{"compound": "MgGa₂SiAs₄", "space_group": "I4̄2m", "method": "r2SCAN with HSE06 band edges", "Fermi-level limit for hole doping measured upward from the top of the valence band [eV]": 0.57, "n-type Fermi-level limit below the conduction band edge [eV]": 0.43}